compound  space group  theory  result
YAg2Al  Fm-3m  PET-OMAD-S (machine-learned potential)  Hill-averaged shear modulus G_H 16.58 GPa; E_Hill 46.75 GPa; single-crystal elastic constant C11 103.5 GPa; single-crystal elastic constant C12 78.11 GPa; single-crystal elastic constant C44 19.84 GPa; isotropic Poisson ratio (VRH) 0.410
SnSi3  P-4m2  PBEsol  Hill-averaged shear modulus G_H 46.05 GPa; E_Hill 115.0 GPa; single-crystal elastic constant C11 143.8 GPa; single-crystal elastic constant C12 30.91 GPa; single-crystal elastic constant C13 53.26 GPa; single-crystal elastic constant C33 122.6 GPa